With r²SCAN, we obtain for Sc4In3GaN8 (space group Pm) a unit cell volume (16 atoms) of 187.1 Å³ and a volume per atom of 11.69 Å³.
Calculations on Ti2CrIr2NiIn2 (space group P-4m2) with r²SCAN (remark: doubtful) yield a volume of the unit cell (Z = 1) of 124.3 Å³.
With r²SCAN, we obtain for Zr6TcTe2 (space group P-62m) a unit cell volume of 196.0 Å³ and a number of formula units Z of 1.
With PBE+D3(BJ), we obtain for WMo3Se8 (space group Pmm2) a volume of the unit cell (12 atoms) of 236.6 Å³.
Calculations on CoThH5 (space group #155) with r²SCAN yield a unit cell volume (hexagonal axes, 21 atoms) of 184.0 Å³.
Calculations on CaSr3F8 (space group #221) with PBE yield a unit cell volume of 192.3 Å³ and a number of formula units Z of 1.
With r2SCAN+rVV10, we obtain for WTe3Se8 (space group #166) a cell volume V (hexagonal axes, Z = 3) of 978.6 Å³.
Calculations on PtSn2NbSe8 (space group #10) with LDA (remark: doubtful: it relaxed to a cell whose proportions differ from the given one's by over 8%) yield a unit cell volume (12 atoms) of 275.6 Å³.